MoPt6V [C2/m, No. 12] by DFT-r2SCAN → energy above hull 11 meV/atom, cohesive energy 5.96 eV/atom, states at Fermi level 0.53 per eV per atom, unenhanced Sommerfeld coefficient 10.00 mJ/(mol K²), density 18.22 g/cm³, formation energy with spin-orbit coupling -0.392 eV/atom
CDy5Ge3 [P63/mcm, No. 193] by DFT-r2SCAN → energy above hull 29 meV/atom, states at Fermi level 0.73 per eV per atom, unenhanced Sommerfeld coefficient 15.48 mJ/(mol K²), density 8.62 g/cm³
LaFeSi2 [C2/m] by PBEsol+DMFT → electronic heat capacity coefficient γ 11.472 mJ/(mol K²)
IrRh4Sc5 [P4/mmm, No. 123] by DFT-r2SCAN → energy above hull 4 meV/atom, cohesive energy 5.99 eV/atom, states at Fermi level 0.26 per eV per atom, unenhanced Sommerfeld coefficient 6.1 mJ/(mol K²), density 8.32 g/cm³, formation energy with spin-orbit coupling -1.079 eV/atom
AuGaSr2 [Amm2, No. 38] by DFT-r2SCAN → energy above hull 59 meV/atom, cohesive energy 3.07 eV/atom, states at Fermi level 0.76 per eV per atom, unenhanced Sommerfeld coefficient 7.16 mJ/(mol K²), density 6.04 g/cm³, formation energy with spin-orbit coupling -0.614 eV/atom
NiPdPt10 [P2/m, No. 10] by PBEsol+DMFT → electronic heat capacity coefficient γ 38.54 mJ/(mol K²)
Cr32N3 [P2/m, No. 10] by DFT-r2SCAN → energy above hull 87 meV/atom, cohesive energy 3.66 eV/atom, states at Fermi level 0.37 per eV per atom, unenhanced Sommerfeld coefficient 30.4 mJ/(mol K²), density 6.54 g/cm³
YbCl2 [Pbca] by DFT-r2SCAN → vibrational entropy (50 K) 18.0 J/(mol K), vibrational entropy (100 K) 47.4 J/(mol K), vibrational entropy (200 K) 90.6 J/(mol K), vibrational entropy (298 K) 118.8 J/(mol K), vibrational entropy (600 K) 169.8 J/(mol K), vibrational entropy (1000 K) 207.9 J/(mol K) [experimental value: standard entropy 122.6 J/(mol K) (orthorhombic, 298 K)]
Ir2O6Pb [P-31m, No. 162] by DFT-r2SCAN → energy above hull 73 meV/atom, cohesive energy 4.71 eV/atom, states at Fermi level 0.35 per eV per atom, unenhanced Sommerfeld coefficient 7.29 mJ/(mol K²), density 9.38 g/cm³, formation energy with spin-orbit coupling -0.920 eV/atom
Ta2CrCo [I4/mmm] by PBEsol+DMFT → electronic heat capacity coefficient γ 23.576 mJ/(mol K²)
Ag4In5Sr2 [Fmmm, No. 69] by DFT-r2SCAN → energy above hull 83 meV/atom, cohesive energy 2.74 eV/atom, states at Fermi level 0.36 per eV per atom, unenhanced Sommerfeld coefficient 9.2 mJ/(mol K²), density 6.99 g/cm³
Hf2MnSb5Zr8 [I422, No. 97] by DFT-r2SCAN → energy above hull 5 meV/atom, cohesive energy 5.32 eV/atom, states at Fermi level 0.68 per eV per atom, unenhanced Sommerfeld coefficient 25.4 mJ/(mol K²), density 8.38 g/cm³, formation energy with spin-orbit coupling -0.679 eV/atom
CuNi2 [P-3m1, No. 164] by DFT-r2SCAN → energy above hull 37 meV/atom, cohesive energy 4.36 eV/atom, states at Fermi level 1.13 per eV per atom, unenhanced Sommerfeld coefficient 8.01 mJ/(mol K²), density 9.29 g/cm³
Cu3Ni2P6Pd [R-3, No. 148] by PBEsol+DMFT → electronic heat capacity coefficient γ 10.34 mJ/(mol K²)
C3Si3Ti4W2 [C2/c, No. 15] by DFT-r2SCAN → energy above hull 81 meV/atom, cohesive energy 6.59 eV/atom, states at Fermi level 0.47 per eV per atom, unenhanced Sommerfeld coefficient 13.2 mJ/(mol K²), density 7.38 g/cm³, formation energy with spin-orbit coupling -0.626 eV/atom
LaNi4P12 [Im-3, No. 204] by DFT-r2SCAN → energy above hull 115 meV/atom, cohesive energy 4.15 eV/atom, states at Fermi level 0.57 per eV per atom, unenhanced Sommerfeld coefficient 22.8 mJ/(mol K²), density 4.99 g/cm³
SrCoSi2 [Cmcm] by DFT-r2SCAN → energy above hull 44 meV/atom, cohesive energy 4.43 eV/atom, states at Fermi level 0.42 per eV per atom, unenhanced Sommerfeld coefficient 4.00 mJ/(mol K²), density 4.64 g/cm³
Hf3N7Nb4 [C2/m, No. 12] by PBEsol+DMFT → electronic heat capacity coefficient γ 7.35 mJ/(mol K²)
AsGaPd5 [P4/mmm, No. 123] by DFT-r2SCAN → energy above hull 0.0 meV/atom, cohesive energy 4.25 eV/atom, states at Fermi level 0.12 per eV per atom, unenhanced Sommerfeld coefficient 2.03 mJ/(mol K²), density 10.42 g/cm³
Y8SnBi3Te4 [R-3m] by r²SCAN+rVV10 → energy above hull 7 meV/atom, cohesive energy 4.85 eV/atom, states at Fermi level 0.36 per eV per atom, unenhanced Sommerfeld coefficient 13.6 mJ/(mol K²), density 6.80 g/cm³, formation energy with spin-orbit coupling -1.348 eV/atom
amorphous Nb0.5Zr0.5O2.25 by r²SCAN+rVV10 (remark: a learned potential made the glass) → vibrational entropy at 300 K 2.27 k_B per atom, zero-point energy 70.7 meV/atom
B4Mo3V3 [Amm2, No. 38] by DFT-r2SCAN → energy above hull 0.0 meV/atom, cohesive energy 6.24 eV/atom, states at Fermi level 0.47 per eV per atom, unenhanced Sommerfeld coefficient 11.1 mJ/(mol K²), density 7.62 g/cm³
C22H12MnO8 [P-1, No. 2] by r²SCAN+rVV10 → vibrational entropy (50 K) 39 J/(mol K), vibrational entropy (100 K) 120 J/(mol K), vibrational entropy (200 K) 275 J/(mol K), vibrational entropy (298 K) 421 J/(mol K), vibrational entropy (600 K) 813 J/(mol K), vibrational entropy (1000 K) 1213 J/(mol K)
AuNiS2 [P63/mmc, No. 194] by PBEsol+DMFT → electronic heat capacity coefficient γ 9.424 mJ/(mol K²)
CaN2 [I4/mmm] by DFT-r2SCAN → entropy at 298.15 K 62.22 J/(mol K)
Al3Au2Ba3 [Cmcm, No. 63] by DFT-r2SCAN → energy above hull 93 meV/atom, cohesive energy 3.47 eV/atom, states at Fermi level 0.61 per eV per atom, unenhanced Sommerfeld coefficient 11.60 mJ/(mol K²), density 6.20 g/cm³, formation energy with spin-orbit coupling -0.520 eV/atom
AgAuTe2Tl2 [P-6m2, No. 187] by r²SCAN+rVV10 → energy above hull 22 meV/atom, cohesive energy 2.99 eV/atom, states at Fermi level 0.012 per eV per atom, unenhanced Sommerfeld coefficient 0.18 mJ/(mol K²), density 9.19 g/cm³, formation energy with spin-orbit coupling -0.154 eV/atom
Ni4PdPt3 [P4mm, No. 99] by DFT-r2SCAN → energy above hull 24 meV/atom, cohesive energy 5.05 eV/atom, states at Fermi level 0.92 per eV per atom, unenhanced Sommerfeld coefficient 17.36 mJ/(mol K²), density 14.75 g/cm³, formation energy with spin-orbit coupling -0.076 eV/atom
In4LaRh [Pmma, No. 51] by DFT-r2SCAN → energy above hull 28 meV/atom, cohesive energy 3.76 eV/atom, states at Fermi level 0.30 per eV per atom, unenhanced Sommerfeld coefficient 4.26 mJ/(mol K²), density 8.26 g/cm³
Au14ZnGa [Cmmm] by DFT-r2SCAN → energy above hull 26 meV/atom, cohesive energy 3.30 eV/atom, states at Fermi level 0.32 per eV per atom, unenhanced Sommerfeld coefficient 12.0 mJ/(mol K²), density 17.44 g/cm³, formation energy with spin-orbit coupling -0.044 eV/atom
Bi3Ca5F [I4/mcm, No. 140] by r²SCAN+rVV10 → isochoric heat capacity (50 K) 92.7 J/(mol K), isochoric heat capacity (100 K) 161.1 J/(mol K), isochoric heat capacity (200 K) 203.4 J/(mol K), isochoric heat capacity (298 K) 214.2 J/(mol K), isochoric heat capacity (600 K) 222.3 J/(mol K), isochoric heat capacity (1000 K) 223.2 J/(mol K)
AuGaSrZn2 [Imm2, No. 44] by DFT-r2SCAN → energy above hull 56 meV/atom, cohesive energy 2.64 eV/atom, states at Fermi level 0.49 per eV per atom, unenhanced Sommerfeld coefficient 5.80 mJ/(mol K²), density 7.75 g/cm³, formation energy with spin-orbit coupling -0.449 eV/atom